* Ag2MnSnSe4 (Pmn21): r2SCAN+rVV10 elastic constant (C11) 65.7 GPa, elastic constant (C12) 39.5 GPa, elastic constant (C13) 35.9 GPa, elastic constant (C22) 66.1 GPa, elastic constant (C23) 43.0 GPa, elastic constant (C33) 81.9 GPa